{"formula": "Rb2ZnBiH", "sg": "P21/m", "xc": "r2SCAN+rVV10 shifted to the HSE06 gap", "long-wavelength refractive index": 2.59, "electronic dielectric constant": 6.71, "real refractive index (589 nm)": 3.33, "birefringence in the long-wavelength limit": 0.795, "optical anisotropy Δn (589 nm)": 1.346, "photon energy hν at the 1 per micron onset of direct absorption [eV]": 1.72}
{"formula": "Ti3Mn2Cu", "sg": "P4/mmm, #123", "xc": "r2SCAN", "energy width ΔE of the hyperbolic window [eV]": 0.00, "absorptive part ε2 of the interband dielectric function averaged from 800 to 2500 nm": 30}